## ZnPt2O5 [#62]
HSE06 results
mean atomic volume: 12.4 Å^3/atom

## Ta2Se [P4/nmm]
r²SCAN results
temperature coefficient of resistivity at 300 K: 0.35 % per K
volume resistivity at 77 K: 27 micro-ohm cm
electrical resistivity ρ at 300 K of a 8 nm wire oriented along the most favourable of the three axes: 130 micro-ohm cm
current-weighted electron mean free path at 300 K: 2.4 nm
Drude lifetime τ_D at T = 300 K: 4.6 fs
carrier thermal conductivity at 300 K according to the Wiedemann–Franz law: 5.2 W/m-K

## Hf6Ni16Si7 [Fm-3m]
r²SCAN results
ω_max: 421 cm⁻¹
average phonon frequency: 222 cm⁻¹
first-moment Debye temperature: 427 K
largest phonon band gap: 54 cm⁻¹
zero-point energy (ZPE): 41.4 meV per atom
specific heat at constant volume at 298 K: 0.294 J g⁻¹ K⁻¹

## MgCd2Se3 [Cmc21]
HSE06 results
remark: without LO-TO splitting
ω_max(Γ): 277 cm⁻¹

## NaCa2SbO [#123]
LDA results
lowest zone-center optical phonon frequency (negative if imaginary): 127.8 cm⁻¹

## La7Ni2S2 [#44]
r²SCAN results
La–Ni nearest-neighbor distance: 2.82 angstrom
La–S nearest-neighbor distance: 2.99 angstrom

## HfVO4 [I41md]
LDA results
total magnetic moment per atom: 0.17 μ_B/atom

## CuIr5S8 [#216]
r²SCAN results
magnetization: 0.097 T
spin polarisation at the Fermi level: 94 %

## YIn(PO4)2 [#119]
r²SCAN results
bulk modulus K: 152 GPa

## K2C3O5N4 [P21/c]
r²SCAN results
average partial charge on potassium by Bader partitioning: 0.89 e
average partial charge on carbon by Bader partitioning: 0.90 e
average partial charge on oxygen by Bader partitioning: -0.71 e
average partial charge on nitrogen by Bader partitioning: -0.23 e

## VGe [#198]
r²SCAN results
ρ: 7.230 g/cm3
avg. NN distance r_NN: 2.447 angstrom
lattice constant a: 4.842 angstrom
average nearest-neighbor distance at the 13-coordinate V site: 2.770 angstrom

## LiCd2GaTe4 [#121]
PBEsol results
hole conductivity effective mass (directional harmonic mean): 0.265 m_0
G_H: 13.41 GPa
Young's modulus (Voigt–Reuss–Hill average): 35.61 GPa
C11: 45.96 GPa
C12: 27.02 GPa

## C5H4AgN2O6Re [#14]
r²SCAN+rVV10 shifted to the HSE06 gap results
refractive index n_b at 589 nm: 1.81
RI (589 nm, ⊥ bc plane): 1.90
index of refraction for c-polarized light (589 nm): 1.99

## Na2CuSb [#63]
HSEsol results
mean atomic volume: 24.1 Å^3/atom

## Y6Sb2PTe3 [#12]
r²SCAN+rVV10 results
46 component of the elastic stiffness tensor in Voigt notation: -10.2 GPa

## Cu3O2(PO4) [#36]
r²SCAN results
rigidity modulus: 36.9 GPa
E: 90.8 GPa
Poisson's ratio: 0.23
ρ: 4.58 g/cm3
bulk modulus under hydrostatic loading: 44.5 GPa
universal anisotropy index A^U: 1.6